Simulation summary

Pd8Bi2Sb (space group C2/m)
functional: r2SCAN meta-GGA
volume: 17.5 Å³/atom